First-principles data

With r2SCAN+rVV10, we obtain for RbNbOBr2Cl2 (C2, No. 5) an energy above hull of 3 meV/atom, a cohesive energy of 4.21 eV/atom and a density of 3.84 g/cm³.

With r2SCAN, we obtain for Ag8GeS6 (Pna21, No. 33) an energy above hull of 0.0 meV/atom, a cohesive energy of 3.20 eV/atom and a density of 6.20 g/cm³. Measurements on it find a density of 6.235 g/cm³ (argyrodite, natural mineral, Colquechaca, 0.10% Sn).

With r2SCAN+U, we obtain for NaBaUCl6 (P-31c) an energy above hull of 60 meV/atom and a density of 3.44 g/cm³.

With r2SCAN+U, we obtain for silver nickel fluoride (Ag4NiF6) (P4/mnc, No. 128) an energy above hull of 51 meV/atom and a density of 6.60 g/cm³.